Compound & Space group & Functional & Result \\
\hline
TlInTeSe$_4$ & I-4 & r2SCAN+rVV10 & volume of the conventional unit cell (14 atoms) 405.0 Å³ \\
Ca$_3$PtI$_4$ & P-3m1 & rev-vdW-DF2 & volume of the conventional unit cell 282.7 Å³; number of atoms in the cell 8 \\
Zr$_6$PtBi & Pm-3 & r2SCAN & volume of the conventional unit cell 171.7 Å³; number of formula units Z 1 \\
Cd2Hg4SeS5 & P1 & PBEsol & volume of the conventional unit cell 309.8 Å³; number of formula units Z 1 \\
ScRh7 & Fm-3m & r2SCAN & volume of the conventional unit cell 452.8 Å³; number of atoms in the cell 32 \\
CuAl2-type Ta$_2$Ni & - & PET-OMat-S (machine-learned potential) & volume of the conventional unit cell 187.5 Å³; number of atoms in the cell 12 \\
germanium carbide & P4$_2$/mnm & GFN1-xTB (tight binding) & volume of the conventional unit cell 104.9 Å³; number of atoms in the cell 8; volume per atom 13.12 Å³ \\
Ga$_2$TeSe & R3m & PBE+D3(BJ) & volume of the conventional unit cell (hexagonal axes) 325.9 Å³; number of formula units Z 3; volume per atom 27.16 Å³ \\